We ran r²SCAN on CaAg4Au4 in I4/mmm and found that its E_hull is 74 meV atom⁻¹, its cohesive energy (E_coh) is 3.26 eV per atom, its Fermi-level density of states is 0.31 per eV per atom, its unrenormalised electronic heat capacity coefficient is 6.48 mJ/(mol K²), its volumetric mass density is 12.63 g cm⁻³ and its formation energy per atom including spin-orbit coupling is -0.226 eV per atom.

We ran r²SCAN on LaSc₂Pd₄Zn in No. 166 and found that its E_hull is 72 meV atom⁻¹, its cohesive energy (E_coh) is 4.51 eV per atom, its Fermi-level density of states is 0.64 per eV per atom, its unrenormalised electronic heat capacity coefficient is 12.00 mJ/(mol K²) and its volumetric mass density is 7.66 g cm⁻³.

When a-In₀.₁₈As₀.₂₂Se₀.₆ is calculated with r2SCAN+rVV10 (remark: a learned potential made the glass), the vibrational entropy at 300 K is 5.05 k_B per atom and the zero-point vibrational energy is 24.7 meV atom⁻¹.

We ran PBEsol+DMFT on FeH₃ in No. 221 and found that its Sommerfeld coefficient γ is 8.736 mJ/(mol K²).

We ran PBEsol+DMFT on HfMo2Sn in P21/m and found that its Sommerfeld coefficient γ is 7.228 mJ/(mol K²).

We ran r²SCAN on Sr₂Ga₂S₅ in No. 61 and found that its Cv (T = 50 K) is 60.3 J/(mol K), its Cv (T = 100 K) is 126.9 J/(mol K), its Cv (T = 200 K) is 186.3 J/(mol K), its Cv (T = 298 K) is 205.2 J/(mol K), its Cv (T = 600 K) is 219.6 J/(mol K) and its Cv (T = 1000 K) is 222.3 J/(mol K).

When CoPdZn₂ in No. 123 is calculated with r²SCAN, the E_hull is 78 meV atom⁻¹, the cohesive energy (E_coh) is 3.20 eV per atom, the Fermi-level density of states is 0.29 per eV per atom, the unrenormalised electronic heat capacity coefficient is 2.72 mJ/(mol K²) and the volumetric mass density is 9.39 g cm⁻³.

When amorphous B65Na35 oxide is calculated with r2SCAN+rVV10 (remark: a learned potential made the glass), the vibrational entropy at 300 K is 1.92 k_B per atom and the zero-point vibrational energy is 110 meV atom⁻¹.

We ran r2SCAN, quasi-harmonic to first order, at constant pressure, with the electrons' part, if any on Re2Al3Si in P4mm and found that its heat capacity at constant pressure at 300 K (r2SCAN) is 134.4 J/(mol K).

When LaMg₃Ir in No. 62 is calculated with r2SCAN+rVV10, harmonic, the upper-to-lower edge frequency ratio of the lowest phonon band gap (r2SCAN, 1 if no gap) is 1, the zero-point vibrational energy (ZPVE) from the r2SCAN meta-GGA is 30.7 meV atom⁻¹ and the vibrational entropy S_vib at 298 K (r2SCAN) is 175.5 J/(mol K).

When Dy3Pt2Ga9 in Immm is calculated with r²SCAN (remark: 4f levels left out), the E_hull is 13 meV atom⁻¹, the Fermi-level density of states is 0.27 per eV per atom, the unrenormalised electronic heat capacity coefficient is 9.1 mJ/(mol K²), the volumetric mass density is 9.84 g cm⁻³ and the formation energy per atom including spin-orbit coupling is -0.758 eV per atom.

When SrCaIr₂Fe₂Ge₄ in No. 21 is calculated with PBEsol+DMFT (remark: doubtful: the result may owe much to the strain of another method's geometry), the Sommerfeld coefficient γ is 48.65 mJ/(mol K²).

We ran r²SCAN on Zr3RhS in Cmcm and found that its E_hull is 0.0 meV atom⁻¹, its cohesive energy (E_coh) is 6.21 eV per atom, its Fermi-level density of states is 0.38 per eV per atom, its unrenormalised electronic heat capacity coefficient is 4.45 mJ/(mol K²) and its volumetric mass density is 6.92 g cm⁻³.

We ran r2SCAN+U on Ba₂Sr₆Cu₃Co₅O₂₄ in No. 3 and found that its E_hull is 120 meV atom⁻¹, its Fermi-level density of states is 0.40 per eV per atom, its unrenormalised electronic heat capacity coefficient is 37.6 mJ/(mol K²) and its volumetric mass density is 5.99 g cm⁻³.

When Ba5Bi2O2 in P4/mmm is calculated with r2SCAN+rVV10, the lattice vibrational entropy at 50 K is 92.7 J/(mol K), the lattice vibrational entropy at 100 K is 198.9 J/(mol K), the lattice vibrational entropy at 200 K is 334.8 J/(mol K), the lattice vibrational entropy at 298 K is 419.4 J/(mol K), the lattice vibrational entropy at 600 K is 573.3 J/(mol K) and the lattice vibrational entropy at 1000 K is 687.6 J/(mol K).

When TaVMo₆ in No. 123 is calculated with r²SCAN, the E_hull is 23 meV atom⁻¹, the cohesive energy (E_coh) is 5.90 eV per atom, the Fermi-level density of states is 0.48 per eV per atom, the unrenormalised electronic heat capacity coefficient is 9.04 mJ/(mol K²), the volumetric mass density is 10.76 g cm⁻³ and the formation energy per atom including spin-orbit coupling is -0.104 eV per atom.